First-principles data

PET-OMat-S (machine-learned potential) gives CoPt2NiSi4 (Pm, #6) a unit cell volume (8 atoms) of 108.5 Å³ and a volume per atom of 13.56 Å³.

GGA-PBEsol gives Ga2Al3PBi4 (R3m, #160) a unit cell volume (hexagonal axes, 30 atoms) of 879.1 Å³.

GGA-PBEsol gives CoAg (R-3m, #166) a unit cell volume (hexagonal axes, 6 atoms) of 83.19 Å³ and a volume per atom of 13.86 Å³.

PET-OMAD-S (machine-learned potential) gives W4Ag (I4/m, #87) a unit cell volume of 159.5 Å³, a number of formula units Z of 2 and a volume per atom of 15.95 Å³.

r²SCAN predicts that MgHg2Te3 (Imm2, #44) has a unit cell volume (12 atoms) of 419.0 Å³.

r²SCAN gives Ti2Cu3Ag3 (Pmm2, #25) a unit cell volume of 119.1 Å³, a number of atoms in the cell of 8 and a volume per atom of 14.88 Å³.

r²SCAN gives GdYAl (Pnma, #62) a unit cell volume of 323.5 Å³, a number of formula units Z of 4 and a volume per atom of 26.96 Å³.

GGA-PBEsol gives TaSb4 (C2/c) a unit cell volume (Z = 4) of 548.8 Å³.

PET-MAD-S 1.6 (machine-learned potential) predicts that MoNbRu2 (P4/mmm) has a unit cell volume (4 atoms) of 60.79 Å³ and a volume per atom of 15.20 Å³.

LDA predicts that BaLa2Se3 (P-3m1, #164) has a unit cell volume (6 atoms) of 172.6 Å³.

r²SCAN predicts that LiRuPdSi (F-43m, #216) has a unit cell volume of 194.6 Å³, a number of formula units Z of 4 and a volume per atom of 12.16 Å³.

r²SCAN gives SrRu2C2 (Fddd, #70) a unit cell volume (Z = 8) of 562.0 Å³.